First-principles data

monoclinic Mo2B2O9 [P2_1/c] was studied in the RPA on formation and cohesion (on r2SCAN's orbitals), where its RPA formation energy equals -2.11 eV/atom and its cohesive energy in the random-phase approximation equals 5.64 eV/atom.